Simulation summary

At the r2SCAN level, CoAsS (cobalt sulfarsenide) (Pca2₁, orthorhombic) shows an excess energy of the non-polar reference phase over the polar crystal of 437 meV per atom.